Computed values

crystal & space group & case & theory & remark & result \\
\hline
Dy2O3 & Ia-3 & B on O's site & r²SCAN with HSE06 band edges & further charges may be stable & no-phonon line energy for hole trapping by the defect in charge state +2 3.46 eV; structural relaxation energy after a defect of charge +2 captures a hole 0.92 eV; avg. phonon energy (h⁺ capture at q = +2) 50 meV; lower-bound estimate of the Huang–Rhys parameter S for hole trapping in charge state +2 18.3; classical activation barrier to radiationless hole capture at a centre of charge +2 1.76 eV; E$_{em}$ (radiative h⁺ capture, initial charge +2) 2.54 eV \\
orthorhombic bismuth vanadate & - & fluorine replacing oxygen (F$_{\mathrm{O}}$), 8d site (0.15, 0.31, 0.04) & r²SCAN with HSE06 band edges & - & no-phonon line energy for hole trapping by the defect in charge state 0 2.55 eV; structural relaxation energy after a defect of charge 0 captures a hole 0.91 eV; avg. phonon energy (h⁺ capture at q = 0) 69 meV; lower-bound estimate of the Huang–Rhys parameter S for hole trapping in charge state 0 13.2; classical activation barrier to radiationless hole capture at a centre of charge 0 0.74 eV \\
copper(I) dicyanamide (CuC$_2$N$_3$) & Cmcm, No. 63 & cadmium replacing copper (Cd$_{\mathrm{Cu}}$) & r²SCAN+rVV10 with HSE06 band edges & - & no-phonon line energy for hole trapping by the defect in charge state 0 2.26 eV; structural relaxation energy after a defect of charge 0 captures a hole 0.56 eV; avg. phonon energy (h⁺ capture at q = 0) 60 meV; classical activation barrier to radiationless hole capture at a centre of charge 0 1.31 eV; E$_{em}$ (radiative h⁺ capture, initial charge 0) 1.70 eV; PL band width W(300 K) for hole capture by the 0 state 0.47 eV \\
ordered Mg$_{0.25}$Cd$_{0.25}$Zn$_{0.5}$Se & I$\bar{4}$2m, No. 121 & zinc vacancy (V$_{\mathrm{Zn}}$) & r²SCAN+rVV10 with HSE06 band edges & further charges may be stable & zero-phonon line for electron capture in charge state -1 1.20 eV; reorganization energy for electron capture by the q = -1 defect 0.51 eV; ⟨ħω⟩ (e⁻ capture, initial q = -1) 20 meV; S (Huang–Rhys, lower bound) for e⁻ capture at q = -1 25.0; classical NMP barrier (e⁻ capture, initial charge state -1) 0.24 eV; luminescence band maximum for radiative capture of an electron by the defect with charge -1 0.69 eV \\
MgNb2O6 & Pbcn & Cl on O's site, site 8d at 0.08 0.12 0.59 & HSE06 & further charges may be stable & no-phonon line energy for hole trapping by the defect in charge state 0 3.82 eV; structural relaxation energy after a defect of charge 0 captures a hole 1.06 eV; avg. phonon energy (h⁺ capture at q = 0) 75 meV; lower-bound estimate of the Huang–Rhys parameter S for hole trapping in charge state 0 14.0; classical activation barrier to radiationless hole capture at a centre of charge 0 1.80 eV; E$_{em}$ (radiative h⁺ capture, initial charge 0) 2.76 eV \\
C$_{12}$H$_{12}$Br$_2$CdN$_2$O$_2$ & P$\bar{1}$, No. 2 & sulfur replacing oxygen (S$_{\mathrm{O}}$) & r²SCAN+rVV10 with HSE06 band edges & - & zero-phonon line for electron capture in charge state +2 3.15 eV; reorganization energy for electron capture by the q = +2 defect 1.07 eV; ⟨ħω⟩ (e⁻ capture, initial q = +2) 43 meV; classical NMP barrier (e⁻ capture, initial charge state +2) 1.00 eV; luminescence band maximum for radiative capture of an electron by the defect with charge +2 2.07 eV; emission linewidth at room temperature for electron capture by the +2 charge state 0.61 eV \\
tin(II) oxide carbodiimide (Sn$_2$O(CN$_2$)) & Pccn, No. 56 & oxygen vacancy (V$_{\mathrm{O}}$) & r²SCAN with HSE06 band edges & further charges may be stable & zero-phonon line for electron capture in charge state +1 1.42 eV; reorganization energy for electron capture by the q = +1 defect 0.53 eV; ⟨ħω⟩ (e⁻ capture, initial q = +1) 63 meV; classical NMP barrier (e⁻ capture, initial charge state +1) 0.37 eV; luminescence band maximum for radiative capture of an electron by the defect with charge +1 0.89 eV; emission linewidth at room temperature for electron capture by the +1 charge state 0.47 eV \\
α-silver gallium oxide & R$\bar{3}$m, No. 166 & oxygen vacancy (V$_{\mathrm{O}}$) & HSE06 & further charges may be stable & zero-phonon line for electron capture in charge state +2 1.08 eV; reorganization energy for electron capture by the q = +2 defect 0.37 eV; ⟨ħω⟩ (e⁻ capture, initial q = +2) 46 meV; S (Huang–Rhys, lower bound) for e⁻ capture at q = +2 7.9; classical NMP barrier (e⁻ capture, initial charge state +2) 0.35 eV; luminescence band maximum for radiative capture of an electron by the defect with charge +2 0.71 eV \\
chalcopyrite zinc silicon phosphide & - & silicon-on-zinc antisite defect (Si$_{\mathrm{Zn}}$) & r²SCAN with HSE06 band edges & - & no-phonon line energy for hole trapping by the defect in charge state +1 1.30 eV; structural relaxation energy after a defect of charge +1 captures a hole 0.28 eV; avg. phonon energy (h⁺ capture at q = +1) 41 meV; lower-bound estimate of the Huang–Rhys parameter S for hole trapping in charge state +1 6.9; classical activation barrier to radiationless hole capture at a centre of charge +1 0.92 eV; E$_{em}$ (radiative h⁺ capture, initial charge +1) 1.02 eV \\
Sr2CoTaO6 & Fm-3m & interstitial H & r²SCAN with HSE06 band edges & - & no-phonon line energy for hole trapping by the defect in charge state 0 2.98 eV; avg. phonon energy (h⁺ capture at q = 0) 96 meV; E$_{em}$ (radiative h⁺ capture, initial charge 0) 2.35 eV \\
Hf$_2$N$_2$S & Immm, No. 71 & manganese replacing hafnium (Mn$_{\mathrm{Hf}}$) & r²SCAN with HSE06 band edges & further charges may be stable & no-phonon line energy for hole trapping by the defect in charge state -2 1.98 eV \\
Ca$_7$NbSi$_4$O$_{17}$F & Pc, No. 7 & calcium vacancy (V$_{\mathrm{Ca}}$), at (0, 0.12, 0), Wyckoff 2a & r²SCAN with HSE06 band edges & - & zero-phonon line for electron capture in charge state -1 3.42 eV; reorganization energy for electron capture by the q = -1 defect 1.35 eV; ⟨ħω⟩ (e⁻ capture, initial q = -1) 73 meV; S (Huang–Rhys, lower bound) for e⁻ capture at q = -1 18.5; classical NMP barrier (e⁻ capture, initial charge state -1) 0.79 eV; luminescence band maximum for radiative capture of an electron by the defect with charge -1 2.07 eV \\
Cs$_2$PtC$_2$ & P$\bar{3}$m1, No. 164 & phosphorus replacing carbon (P$_{\mathrm{C}}$) & r²SCAN with HSE06 band edges & - & no-phonon line energy for hole trapping by the defect in charge state 0 1.09 eV; structural relaxation energy after a defect of charge 0 captures a hole 0.37 eV; avg. phonon energy (h⁺ capture at q = 0) 34 meV; classical activation barrier to radiationless hole capture at a centre of charge 0 0.34 eV; E$_{em}$ (radiative h⁺ capture, initial charge 0) 0.71 eV; PL band width W(300 K) for hole capture by the 0 state 0.35 eV \\
cubic Sc2O3 & Ia-3 & interstitial Na & HSE06 & further charges may be stable & no-phonon line energy for hole trapping by the defect in charge state 0 5.11 eV; structural relaxation energy after a defect of charge 0 captures a hole 1.10 eV; avg. phonon energy (h⁺ capture at q = 0) 61 meV; lower-bound estimate of the Huang–Rhys parameter S for hole trapping in charge state 0 18.1; classical activation barrier to radiationless hole capture at a centre of charge 0 3.64 eV; E$_{em}$ (radiative h⁺ capture, initial charge 0) 4.01 eV \\
ordered CdTe$_{0.2}$Se$_{0.8}$ & P3m1, No. 156 & tellurium vacancy (V$_{\mathrm{Te}}$), at (0, 0, 0.92), Wyckoff 1a & r²SCAN+rVV10 with HSE06 band edges & further charges may be stable & no-phonon line energy for hole trapping by the defect in charge state +1 0.65 eV; classical activation barrier to radiationless hole capture at a centre of charge +1 0.00 eV \\
KNaS & Pnma, No. 62 & sulfur vacancy (V$_{\mathrm{S}}$) & r²SCAN with HSE06 band edges & further charges may be stable & zero-phonon line for electron capture in charge state +2 2.24 eV; reorganization energy for electron capture by the q = +2 defect 0.69 eV; ⟨ħω⟩ (e⁻ capture, initial q = +2) 23 meV; S (Huang–Rhys, lower bound) for e⁻ capture at q = +2 30.4; classical NMP barrier (e⁻ capture, initial charge state +2) 0.87 eV; luminescence band maximum for radiative capture of an electron by the defect with charge +2 1.55 eV \\